DFT results

zinc tantalate (ZnTa2O6) [Imm2] was studied in r2SCAN+D3(BJ) (remark: doubtful: it includes the strain energy of another functional's geometry), where its heat of formation equals -2.7 eV/atom.

Within r2SCAN, BaHg2F6 [P-31m] is found to have a theoretical band gap of 2.8 eV.

Within r2SCAN+rVV10, a hexagonal Pr(0001)/cubic LaSb(100) junction is found to have an interface separation energy of 1.60 J/m², a shortest nearest-neighbour distance across the interface of 3.32 Å and a contact potential difference Φ(Pr) − Φ(LaSb) of -0.544 eV.

CaAgAs [Pnma] was studied in r2SCAN, where its effective mass of electrons equals 0.13 m0.

sodium iridium telluride (NaIrTe2) [P63/mmc] ((0001) biaxial strain, ε = +0.75%) was studied in HSE06, where its theoretical minimum vertical band gap equals 1.213 eV, its elastic strain energy equals 1.271 meV per atom and its avg. in-plane stress (+ = tension) equals 1.039 GPa.

Within r2SCAN with spin–orbit coupling, K2Mg3GeAs4 [C222] is found to have a valence-band spin splitting Δ_v of 35 meV and a spin splitting of the conduction band of 3 meV.

S_{Zn} in mercury zinc sulfide (HgZnS2) [Cm] (2a (0.49, 0, 0.48)) was studied in r2SCAN with HSE06 band edges (remark: further charges may be stable), where its zero-phonon line (ZPL) for electron capture at q = +1 equals 0.87 eV, its E_rel (e⁻ capture at q = +1) equals 0.40 eV, its average phonon energy for electron capture in charge state +1 equals 22 meV, its lower bound on the Huang–Rhys factor S for electron capture in charge state +1 equals 18.2, its classical electron capture barrier for charge state +1 equals 0.14 eV and its vertical emission energy for radiative electron capture by the +1 state equals 0.47 eV.

Within r2SCAN, indium titanium sulfide (InTi4S8) [R-3m] is found to have a volume per atom of 21 Å^3/atom.

Within r2SCAN+rVV10, Br1 F3 Rb1 Sb1 [P-1] is found to have a bulk modulus K of 22 GPa.

Within r2SCAN, intermetallic Gd2Al [Pnma] is found to have a density of states at the Fermi level of 0.78 per eV per atom.

As1 Ca1 Mg1 Sb1 Sr1 [Cmc21] was studied in r2SCAN+rVV10, where its phonon cut-off frequency ν_max equals 293 1/cm, its maximum ω_LO(Γ) equals 292 1/cm, its mean vibrational frequency equals 149 1/cm, its equivalent Debye temperature for the first phonon frequency moment equals 286 K, its largest gap in the phonon spectrum equals 0 1/cm and its zero-point energy correction equals 27.8 meV per atom.

MoRu5 [Cmmm] was studied in HSE06, where its density of states within about 0.2 eV of the Fermi energy equals 0.818 states/eV per atom.